First-principles data

Q: What does HSE06 give for the (101) surface of Bi2SeS2 [Immm] (ending in half a plane of Se over S, from the bulk band edges)?
A: The surface electron affinity is 4.48 eV.

Q: What does r2SCAN give for monoclinic Mg8Ir2Au [C2/m, monoclinic]?
A: The plasma frequency is 4.48 eV, the rms Fermi velocity is 6.43 ×10⁵ m/s, the resistivity times mean free path is 16.7 ×10⁻¹⁶ Ω m², the lowest plasma frequency is 4.03 eV, the highest plasma frequency is 4.90 eV and the resistivity times mean free path along best axis is 13.9 ×10⁻¹⁶ Ω m².

Q: What does HSE06 give for a (0001) slab of rhombohedral TlGdTe2 [R-3m, rhombohedral] (half a layer of Tl termination above Te, from the bulk band edges)?
A: The surface electron affinity is 2.48 eV.

Q: What does r2SCAN+SOC give for Na3GaAs2 [Ibam]?
A: The r2SCAN gap with the coupling is 1.16 eV.

Q: What does HSE06+SOC give for holes in monoclinic CaMgGe2O6 [C2/c, monoclinic]?
A: The highest power factor over relaxation time (300 K) is 11 ×10¹⁰ W/(m K² s), the highest power factor over relaxation time (600 K) is 18 ×10¹⁰ W/(m K² s) and the highest power factor over relaxation time (900 K) is 20 ×10¹⁰ W/(m K² s).

Q: What does HSE06 give for orthorhombic MgMnInS4 [Imma, orthorhombic]?
A: The calculated gap of one spin is 2.49 eV.

Task: estimate the r2SCAN+rVV10 result for monoclinic Ba2TeSe4 [P21/m, monoclinic].
Answer: electron mass (along b) 0.26 m_e, electron mass (at 2° from [101]) 0.55 m_e and electron mass (at 16° from [10−1]) 1.3 m_e

Task: estimate the r2SCAN+SOC result for cubic Ga8BiAs7 [F-43m, cubic] (remark: The undoped crystal's own electrons and holes change the coefficient by 10 μV/K or more up to 10¹⁹ per cm³ at 300 K, up to 10¹⁹ at 600 K and up to 10²⁰ at 900 K, and the second set's often at heavier doping and lower temperature too. Those values, of which some even have their sign reversed, hang on the gap, and on giving electrons and holes the same relaxation time. r2SCAN can close a real gap).
Answer: undoped conductivity over relaxation time (300 K) 0.37 ×10¹⁸ per Ω m s, undoped conductivity over relaxation time (600 K) 1.0 ×10¹⁸ per Ω m s and undoped conductivity over relaxation time (900 K) 2.0 ×10¹⁸ per Ω m s